{"formula": "PbO", "sg": "P4/ncc", "xc": "the study of doping limits (r²SCAN+rVV10, against HSE06's band edges)", "p-type doping limit relative to the valence band maximum [eV]": 0.25, "n-type Fermi-level pinning position below the conduction band edge [eV]": 0.35}
{"formula": "CsOH·2H2O", "sg": "Pca21", "xc": "DFT (r2SCAN)", "electron effective mass along c [m_0]": 0.44, "electron effective mass along [100] [m_0]": 0.45, "effective mass of electrons along the crystallographic b axis [m_0]": 0.45}
{"formula": "Cu3Pd6Cr", "sg": "P21/m", "xc": "DFT (r2SCAN)", "formation enthalpy [eV per atom]": -0.10}
{"formula": "Ca2CoRu3Si4", "sg": "P-4m2", "xc": "DFT (r2SCAN)", "real part of the dielectric constant at a wavelength of 633 nm": 2.7, "imaginary relative permittivity (2nk) at 633 nm": 15}
{"formula": "C8H13CuN5O7", "sg": "P-1", "xc": "r²SCAN+rVV10 shifted to the HSE06 gap", "static refractive index n(0)": 1.69, "electronic part of the relative permittivity (εel)": 2.85, "n at 589 nm": 1.72, "static electronic birefringence": 0.328, "optical anisotropy Δn (589 nm)": 0.358, "reciprocal dispersive power": 33}
{"formula": "C6H6Cl2FeN2S2", "sg": "C2/c", "xc": "r²SCAN+rVV10", "Fe-site Vzz [×10²¹ V/m²]": 22.2, "electric field gradient asymmetry η at the iron nucleus": 0.39, "N-site Vzz [×10²¹ V/m²]": -6.03, "electric field gradient asymmetry η at the nitrogen nucleus": 0.08, "unsigned quadrupole coupling constant (QCC) of N [MHz]": 2.98, "highest ν_NQR(N) [MHz]": 2.29}
{"formula": "Cu2SiSeS2", "sg": "Imm2", "xc": "r²SCAN+SOC", "remark": "The undoped crystal's own electrons and holes change the coefficient by 10 μV/K or more up to 10¹⁹ per cm³ at 600 K and up to 10²⁰ at 900 K, and the second set's often at heavier doping and lower temperature too. Those values, of which some even have their sign reversed, hang on the gap, and on giving electrons and holes the same relaxation time. r2SCAN usually makes a gap too narrow. HSE06 gives these bands a gap of 1.26 eV", "c-axis electrical conductivity per relaxation time σ/τ of the undoped material at 300 K [×10¹⁸ per Ω m s]": 9.5e-05, "c-axis electrical conductivity per relaxation time σ/τ of the undoped material at 600 K [×10¹⁸ per Ω m s]": 0.031, "c-axis electrical conductivity per relaxation time σ/τ of the undoped material at 900 K [×10¹⁸ per Ω m s]": 0.27}
{"formula": "DyNa3Cl6", "sg": "P21/c", "case": "Mg dopant on a Dy site", "xc": "r²SCAN+rVV10 with HSE06 band edges", "remark": "4f levels left out", "ε(-1/0) − Ev [eV]": 1.96, "Ec − ε(-1/0) [eV]": 4.80}
{"formula": "1L-ZrSeS/1L-WSTe", "xc": "r²SCAN+rVV10 with HSE06 band edges", "remark": "unreliable, as it has next to no gap; this method failed a lab check: barrier for holes", "valence band offset Ev(WSTe) − Ev(ZrSeS) [eV]": 1.11}
{"formula": "γ-Mg2GeO4(111)/cubic rubidium telluride (111) junction", "xc": "r²SCAN+rVV10", "work of interfacial separation [J m⁻²]": 0.937, "minimum interfacial distance [Å]": 2.64, "dipole-induced potential shift at the interface [eV]": 2.16}
{"formula": "Sc6YTe8", "sg": "Fm-3m", "xc": "r²SCAN+rVV10", "plasma energy ħω_p [eV]": 3.66, "√⟨v_F²⟩ [×10⁵ m/s]": 4.93, "bulk resistivity × electron mean free path [×10⁻¹⁶ Ω m²]": 19.2}
{"formula": "Ba2CrHO3", "sg": "Immm", "xc": "DFT (r2SCAN)", "VB1–VB2 splitting in the spin channel of the VBM [eV]": 0.36}
{"formula": "VTa8Ti", "sg": "R-3m", "xc": "DFT (r2SCAN)", "bulk elastic modulus [GPa]": 178}
{"formula": "TcCd2Na3O6", "sg": "C2/m", "xc": "DFT (r2SCAN)", "conduction-band effective mass [m_0]": 4.40}
{"formula": "Y3HfIr4", "sg": "P4/mmm", "xc": "DFT (r2SCAN)", "DOS at EF with SOC [per eV per atom]": 0.40, "E_coh with spin-orbit coupling [eV per atom]": 6.37}
{"formula": "Zn2HgMgSe4", "sg": "P-4m2", "xc": "r²SCAN50", "calculated band gap [eV]": 4.00}